Simulation summary

HISS gives CdZnSn2O6 (R3) (on the lattice of CoZnSn2O6) a frequency of the lowest Γ-point optical mode (negative values denote imaginary frequencies) of 133.1 1/cm.
r2SCAN predicts that ScZrF6 (Fm-3m) has a frequency of the lowest Γ-point optical mode (negative values denote imaginary frequencies) of 52.04 1/cm.
PBEsol gives FeTaF6 (Fm-3m, #225) (+2% [001] uniaxial strain, lateral dimensions fixed) a frequency of the lowest Γ-point optical mode (negative values denote imaginary frequencies) of 49.44 1/cm.
SevenNet-l3i5 (machine-learned potential) predicts that Sc2PbSnO6 (R3, #146) (+2% (0001) biaxial strain) has a frequency of the lowest Γ-point optical mode (negative values denote imaginary frequencies) of 71.45 1/cm.
r2SCAN predicts that Y3AlN4 (R3m, #160) has a frequency of the lowest Γ-point optical mode (negative values denote imaginary frequencies) of 50.08 1/cm, an orientationally averaged electronic relative permittivity ε_r,∞ of 6.000, a direction-averaged n(0) of 2.450 and a signed birefringence (n_ε − n_ω) of -0.134.
r2SCAN gives Cd3PClI2 (Pm, #6) a frequency of the lowest Γ-point optical mode (negative values denote imaginary frequencies) of 23.26 1/cm.
PBEsol gives silicon diselenide (SiSe2) (Pa-3, #205) a frequency of the lowest Γ-point optical mode (negative values denote imaginary frequencies) of 33.46 1/cm.
MACE-MPA-0 (machine-learned potential) predicts that TaRuPt4 (F-43m, #216) (in the unit cell of TaRuNi4) has a frequency of the lowest Γ-point optical mode (negative values denote imaginary frequencies) of -140.9 1/cm.
vdW-DF2 gives O1-NiO2 (P-3m1) (+1.6% uniaxial strain along [1-100], other dimensions held) (remark: doubtful: it relaxed to a cell whose proportions differ from the given one's by over 8%) a frequency of the lowest Γ-point optical mode (negative values denote imaginary frequencies) of 444.6 1/cm.
GFN1-xTB (tight binding) gives ordered In0.4Al0.6P0.4As0.6 (R3m, #160) a frequency of the lowest Γ-point optical mode (negative values denote imaginary frequencies) of 11.43 1/cm.
PBEsol gives CaLi2SiSTe3 (Cm) a frequency of the lowest Γ-point optical mode (negative values denote imaginary frequencies) of 60.96 1/cm.
HSE06 predicts that VMo5 (Cmmm, #65) has a frequency of the lowest Γ-point optical mode (negative values denote imaginary frequencies) of 179.8 1/cm.
r2SCAN gives Ga3NAs2 (P3m1, #156) (+2.4% (10-10) biaxial strain) a frequency of the lowest Γ-point optical mode (negative values denote imaginary frequencies) of 60.54 1/cm.
PBEsol predicts that NaCuGaBO4 (I-4, #82) has a frequency of the lowest Γ-point optical mode (negative values denote imaginary frequencies) of 60.27 1/cm.
r2SCAN predicts that BaMgPd2In2 (P-3m1, #164) has a frequency of the lowest Γ-point optical mode (negative values denote imaginary frequencies) of 50.31 1/cm.
PBEsol predicts that In2CO (I-42d, #122) has a frequency of the lowest Γ-point optical mode (negative values denote imaginary frequencies) of 97.48 1/cm.
MACE-MPA-0 (machine-learned potential) gives barium orthogermanate (Ba2GeO4) (I4/mmm, #139) (+2% uniaxial deformation along [001]) a frequency of the lowest Γ-point optical mode (negative values denote imaginary frequencies) of 94.96 1/cm.
PBEsol gives Ba2La4SO7 (R3m) (+3% biaxial strain in the (0001) plane) a frequency of the lowest Γ-point optical mode (negative values denote imaginary frequencies) of 52.73 1/cm.
r2SCAN gives ordered InSb0.5As0.5 (P3m1, #156) a frequency of the lowest Γ-point optical mode (negative values denote imaginary frequencies) of 35.65 1/cm, a lattice thermal conductivity at room temperature, averaged over x, y and z of 11.72 W/m·K, a lattice thermal conductivity perpendicular to the c axis at room temperature of 12.16 W/m·K, a c-axis lattice thermal conductivity at room temperature of 10.83 W/m·K and an average κ_L at room temperature (isotopically pure) of 11.76 W/m·K.
HSE06 gives CdMnP (P4/nmm, #129) a frequency of the lowest Γ-point optical mode (negative values denote imaginary frequencies) of 64.67 1/cm.
r2SCAN predicts that ScBiO4 (C2/c, #15) has a frequency of the lowest Γ-point optical mode (negative values denote imaginary frequencies) of 80.94 1/cm.
PET-OMat-S (machine-learned potential) predicts that RhCuIn3 (I4mm, #107) has a frequency of the lowest Γ-point optical mode (negative values denote imaginary frequencies) of 17.51 1/cm.
HSE06 predicts that SrZrAu2 (P4/mmm, #123) has a frequency of the lowest Γ-point optical mode (negative values denote imaginary frequencies) of 64.59 1/cm.
PBEsol gives ZrTaAlC (P63mc) a frequency of the lowest Γ-point optical mode (negative values denote imaginary frequencies) of 64.92 1/cm, a phonon-limited basal-plane resistivity at room temperature of 16.26 micro-ohm cm, a phonon-limited electrical resistivity ρ_c at room temperature of 18.34 micro-ohm cm, an electron-phonon coupling parameter of 0.227 and an electronic mean free path at room temperature of 12.01 nm.